Simulation summary

Compound  Space group  Theory  Remark  Result
Ag7AuSn  Imm2  HSE06  -  cell volume 328.6 Å³; number of atoms in the cell 18; volume per atom 18.26 Å³
ThLa₂O₄Te  P4/mmm  r2SCAN  -  cell volume (8 atoms) 154.7 Å³
scandium tin arsenide Sc₂SnAs  R-3m  HSE06  -  cell volume (hexagonal axes) 271.2 Å³; number of formula units Z 3
PtMn  Pm-3m  HSE06  not the ground state  cell volume 30.60 Å³; number of atoms in the cell 2
AlBN2  P3m1  PBEsol  -  cell volume (Z = 1) 32.84 Å³
NiCuZnAl  P4mm  PBEsol  -  cell volume 48.30 Å³; number of formula units Z 1
strontium diazide  C2/c  r2SCAN  -  cell volume 412.7 Å³; number of atoms in the cell 28; volume per atom 14.74 Å³
CdBeSSe  P3m1  PBEsol  -  cell volume 82.19 Å³; number of atoms in the cell 4
tantalum molybdenum boride TaMo₂B₂  P4/mbm  r2SCAN  -  cell volume 117.7 Å³; number of atoms in the cell 10
indium aluminum arsenide InAl₂As₃  Imm2  PET-OMat-S+D3(BJ) (machine-learned potential)  -  cell volume 293.8 Å³; number of formula units Z 2
Hf2SSe3  Fmm2  rVV10  -  cell volume (24 atoms) 497.5 Å³
lanthanum copper gold silicide LaCu₂AuSi  I4mm  r2SCAN  -  cell volume (Z = 2) 184.0 Å³; volume per atom 18.40 Å³
NbC  P-6m2  r2SCAN  -  cell volume 23.20 Å³; number of formula units Z 1
Zr₂BC₂  Fmmm  r2SCAN  -  cell volume (Z = 4) 241.1 Å³
double perovskite MoNiBa₂O₆  -  PBE  -  cell volume 531.2 Å³; number of formula units Z 4
scandium copper silicide Sc₃Cu₂Si₄  C2/m  SevenNet-l3i5 (machine-learned potential)  -  cell volume 288.1 Å³; number of atoms in the cell 18
SnBa₂CsS₄Cl  P2₁/c  revPBE  -  cell volume (36 atoms) 1217 Å³; volume per atom 33.81 Å³
Ca-Cu-In compound CaCu₂In  Pmma  r2SCAN  -  cell volume 152.7 Å³; number of formula units Z 2
rutile ZnF2  P42/mnm  SevenNet-0 (machine-learned potential)  -  cell volume 73.38 Å³; number of atoms in the cell 6
RbCl3  P-1  PBEsol  -  cell volume 307.6 Å³; number of atoms in the cell 8
Ga₄NP₂As  Cm  PET-OMAD-S (machine-learned potential)  -  cell volume (16 atoms) 289.9 Å³; volume per atom 18.12 Å³
Mo-Ir compound MoIr₂  Immm  r2SCAN  -  cell volume 87.48 Å³; number of formula units Z 2; volume per atom 14.58 Å³
SrSnGe3  R-3m  r2SCAN+rVV10  -  cell volume (hexagonal axes) 799.8 Å³; number of formula units Z 6
nickel bismuth telluride Ni₃Bi₂Te₂  C2/m  r2SCAN+rVV10  -  cell volume (14 atoms) 287.6 Å³
GeSc₂Se₂Te₂  Imm2  PBEsol  -  cell volume (Z = 2) 355.7 Å³; volume per atom 25.41 Å³
B20 RhGe  P213  LDA  -  cell volume 111.5 Å³; number of atoms in the cell 8
antiperovskite Ba3SnO  Pm-3m  r2SCAN  -  cell volume (Z = 1) 163.6 Å³
magnesium lanthanum nickel phosphide MgLaNi₂P₂  P-3m1  LDA  -  cell volume 91.45 Å³; number of atoms in the cell 6
Ge₄O₂SBr₂  C2/m  MACE-MPA-0 (machine-learned potential)  -  cell volume (Z = 2) 396.6 Å³
Al₂Ga₂InScN₆  Cm  r2SCAN  -  cell volume (Z = 2) 293.5 Å³; volume per atom 12.23 Å³
SiHfO₄  Cmmm  AM05  -  cell volume 122.5 Å³; number of formula units Z 2; volume per atom 10.21 Å³
SnW₂Te₄Se₂  P1  rev-vdW-DF2  -  cell volume (9 atoms) 241.7 Å³